Calculated properties

Formula, Symmetry, Method, Interband part of Im ε(ω) at a photon energy of 0.5 eV, Interband part of Im ε(ω) at a photon energy of 0.75 eV, Interband part of Im ε(ω) at a photon energy of 1 eV, Interband part of Im ε(ω) at a photon energy of 1.25 eV, Interband part of Im ε(ω) at a photon energy of 1.5 eV, Interband part of Im ε(ω) at a photon energy of 2 eV
ZrPt, Pnma, DFT-r2SCAN, 51, 37, 26, 24, 23, 21